At the DD-r2SCANH level, Ca4Po3Te (Pm-3m, cubic) shows a calculated Eg^dir of 2.627 eV.

At the HSE06 level, BiTiCaNaO6 (F-43m, cubic) shows a calculated Eg^dir of 2.797 eV.